Calculated properties

Q: What does r²SCAN give for ordered Sr0.5Ca0.5HfO3 in Pmn2_1, orthorhombic (remark: doubtful)?
A: The unit cell volume (20 atoms) is 262.2 Å³.

Task: estimate the r²SCAN result for Sr3La3AgCo7O21 in R3, rhombohedral.
Answer: unit cell volume (hexagonal axes) 1162 Å³ and number of formula units Z 3

Q: What does MACE-MPA-0 (machine-learned potential) give for In3GaAl2As2Sb4 in C2, monoclinic?
A: The unit cell volume (24 atoms) is 588.4 Å³ and the volume per atom is 24.52 Å³.

Q: What does PBEsol give for GaBiV2O8 in P-1, triclinic?
A: The unit cell volume (24 atoms) is 275.0 Å³ and the volume per atom is 11.46 Å³.

Q: What does r²SCAN give for Sc2S3 in R-3, rhombohedral?
A: The unit cell volume (hexagonal axes, 30 atoms) is 652.2 Å³.

Task: estimate the PBEsol result for BaAuO2 in Cmmm, orthorhombic (remark: doubtful: two programs disagree under PBEsol).
Answer: unit cell volume 276.7 Å³ and number of atoms in the cell 16

Q: What does r²SCAN give for Ca2AlSi2 in Immm?
A: The unit cell volume is 216.8 Å³ and the number of atoms in the cell is 10.

Task: estimate the PBEsol result for In2GaSb2As in Imm2, orthorhombic.
Answer: unit cell volume 363.9 Å³ and number of formula units Z 2

Q: What does SevenNet-l3i5 (machine-learned potential) give for MoGe2 in Pnma, orthorhombic?
A: The unit cell volume is 193.1 Å³ and the number of atoms in the cell is 12.

Q: What does HSE06+D3 give for Th3N4 in R-3m, rhombohedral?
A: The unit cell volume (hexagonal axes, Z = 3) is 341.7 Å³.

Q: What does r²SCAN give for LaPd2Al2 in I4/mmm, tetragonal?
A: The unit cell volume is 200.1 Å³ and the number of atoms in the cell is 10.

Task: estimate the r²SCAN result for Fe5Co2Ni5 in C2/m.
Answer: unit cell volume 267.9 Å³ and number of formula units Z 2

Task: estimate the MS2 result for body-centered cubic W.
Answer: unit cell volume 31.20 Å³ and number of atoms in the cell 2

Task: estimate the PBEsol result for CsGaH4 in F-43m, cubic.
Answer: unit cell volume (24 atoms) 456.1 Å³

Q: What does LDA give for Mg5Se2Te3 in R3m, rhombohedral?
A: The unit cell volume (hexagonal axes) is 893.0 Å³, the number of formula units Z is 3 and the volume per atom is 29.77 Å³.

Task: estimate the r²SCAN result for LiIrSe2 in R-3m, rhombohedral.
Answer: unit cell volume (hexagonal axes, 12 atoms) 223.7 Å³ and volume per atom 18.64 Å³

Q: What does vdW-DF3-opt2 give for ZrBi in Cmcm, orthorhombic?
A: The unit cell volume (24 atoms) is 600.0 Å³ and the volume per atom is 25.00 Å³.

Task: estimate the r²SCAN result for ScPdAuAl in F-43m, cubic.
Answer: unit cell volume 267.7 Å³, number of atoms in the cell 16 and volume per atom 16.73 Å³

Task: estimate the HSE06+D3(BJ) result for TaSnSSe3 in P3m1, trigonal.
Answer: unit cell volume 128.9 Å³ and number of atoms in the cell 6

Task: estimate the PBEsol result for Mg2SnSiP4 in I-4, tetragonal.
Answer: unit cell volume 363.8 Å³ and number of formula units Z 2

Task: estimate the r²SCAN result for PrCdAsO in P4/nmm, tetragonal.
Answer: unit cell volume (Z = 2) 164.2 Å³ and volume per atom 20.52 Å³

Task: estimate the SevenNet-l3i5 (machine-learned potential) result for InAl3O6 in Cm, monoclinic.
Answer: unit cell volume 208.2 Å³ and number of formula units Z 2

Task: estimate the r²SCAN result for AgLi in I4_1/amd, tetragonal.
Answer: unit cell volume 128.5 Å³ and number of atoms in the cell 8

Task: estimate the LDA result for ReRuFeAl in F-43m, cubic.
Answer: unit cell volume (16 atoms) 203.4 Å³